- Ir2VNb (P4/mmm, tetragonal): SCAN conventional cell volume (4 atoms) 57.66 Å³, volume per atom 14.42 Å³
- Re3CuV4As4 (I4mm, tetragonal): r²SCAN volume of the conventional unit cell (24 atoms) 344.7 Å³
- Ni2Y2SiTe (R3m, rhombohedral): LDA unit cell volume (hexagonal axes) 338.9 Å³, number of formula units Z 3
- Cd2Sn2PAs3 (C2): r2SCANh unit cell volume 437.2 Å³, number of atoms in the cell 16, volume per atom 27.32 Å³
- Ga2PAs (P21/m, monoclinic): PET-OMAD-S (machine-learned potential) volume of the unit cell (8 atoms) 172.4 Å³
- Ti2ZrNbSi4 (Pm, monoclinic): PBEsol unit cell volume (Z = 1) 123.2 Å³
- Cu4CaP2 (R-3m, rhombohedral): r2SCAN+SOC unit cell volume (hexagonal axes) 309.0 Å³, number of formula units Z 3, volume per atom 14.71 Å³
- PbHg2ZnTe2S2 (Pmm2): PBE0 conventional cell volume 249.5 Å³, number of atoms in the cell 8
- HgCu2Rb3Cl9 (P-3m1, trigonal): r2SCAN+rVV10 unit-cell volume 364.5 Å³, number of atoms in the cell 15
- MoN (R3m): PBEsol unit-cell volume (hexagonal axes) 117.6 Å³, number of formula units Z 6
- AlGa2InS6 (Cm, monoclinic): PBEsol unit cell volume 403.1 Å³, number of formula units Z 2
- FeSb2O4 (P42/mbc, tetragonal): rVV10 volume of the conventional unit cell 443.5 Å³, number of formula units Z 4
- BeAl2C2 (P63/mmc): r²SCAN unit cell volume 101.1 Å³, number of atoms in the cell 10
- NiPtCoSi3 (R3m, rhombohedral): PBEsol unit cell volume (hexagonal axes, Z = 3) 241.2 Å³
- HgRbCsTe (P4/nmm, tetragonal): HSE06 unit cell volume (Z = 2) 351.2 Å³, volume per atom 43.90 Å³
- HfPbAg2O4 (P-6m2, hexagonal): PBEsol volume of the conventional unit cell (Z = 1) 130.0 Å³
- CsPbSb (P3m1): HSE06 cell volume V 130.4 Å³, number of formula units Z 1, volume per atom 43.47 Å³
- TeP2O6F2 (P-3, trigonal): r2SCAN+D3(BJ) cell volume (11 atoms) 154.3 Å³
- Pa2NiIn4Bi2 (I4/mmm): r²SCAN cell volume (Z = 2) 455.9 Å³, volume per atom 25.33 Å³
- Nb2PbSrO6 (I-42m, tetragonal): r²SCAN cell volume 264.5 Å³, number of formula units Z 2, volume per atom 13.22 Å³
- Sn3CoLi2O8 (R-3m, rhombohedral): r²SCAN unit cell volume (hexagonal axes, 42 atoms) 502.7 Å³
- CuNaH2O2 (C2, monoclinic): PBE+D4 unit cell volume 136.2 Å³, number of formula units Z 2
- Mg2SSe (Pmmn, orthorhombic): PBEsol unit cell volume 150.2 Å³, number of formula units Z 2
- yttrium borate (C2221, orthorhombic): r²SCAN unit cell volume (20 atoms) 193.2 Å³